Calculations on Fe3Ni (space group P2/m) with BEEF-vdW yield a unit cell volume (4 atoms) of 46.92 Å³.

With rSCAN, we obtain for tetragonal GeHg₂P₄Pb (space group I4̄, no. 82) a unit cell volume of 396.9 Å³ and a number of atoms in the cell of 16.

With r2SCAN, we obtain for monoclinic GeO₈ThZr₂ (space group C2, no. 5) a unit cell volume of 294.5 Å³ and a number of atoms in the cell of 24.

Calculations on hexagonal Ce₃Ga₃Ge₂O₁₀S₃ (space group P6̄2c, no. 190) with LAK yield a cell volume (42 atoms) of 677.5 Å³.

With r2SCAN, we obtain for orthorhombic BaBrO₃Ta (space group Cmc2₁, no. 36) a unit cell volume (Z = 4) of 463.4 Å³.

With PET-OMat-S (machine-learned potential), we obtain for orthorhombic Pb₄S₃Se (space group Cmmm, no. 65) a unit cell volume (16 atoms) of 445.0 Å³.

With PBEsol, we obtain for tetragonal Ni₄PdPt₃ (space group I4/mmm, no. 139) a cell volume (16 atoms) of 204.5 Å³.

Calculations on trigonal Mg₃SSe₂ (space group P3m1, no. 156) with WC yield a volume of the conventional unit cell of 305.1 Å³ and a number of atoms in the cell of 12.